Calculated properties

PdAu2F8 (#14); DFT-r2SCAN; unit cell volume 315.9 Å³; number of atoms in the cell 22
Li4Ca3Ge2N6 (#12); r2SCAN+rVV10; unit cell volume 347.7 Å³; number of formula units Z 2
MgAgAl4 (C2/m); MACE-MPA-0 (machine-learned potential); unit cell volume 209.3 Å³; number of atoms in the cell 12
Ba2ZnAs2 (#72); DFT-HSE06; unit-cell volume 615.0 Å³; number of atoms in the cell 20
rock-salt SrO (Fm-3m); DFT-HSE06; volume of the unit cell 136.9 Å³; number of atoms in the cell 8
michenerite (BiPdTe); DFT-r2SCAN; cell volume V 304.1 Å³; number of atoms in the cell 12
Rb5AgP2 (P63/mmc); DFT-r2SCAN; unit-cell volume 590.6 Å³; number of formula units Z 2
vanadium(V) oxide (#65); DFT-PBE; conventional cell volume 163.2 Å³; number of atoms in the cell 14; volume per atom 11.65 Å³